{"compound": "MgCrC", "space_group": "No. 57", "system": "(100) surface plane", "method": "r²SCAN", "vacuum work function [eV]": 3.88}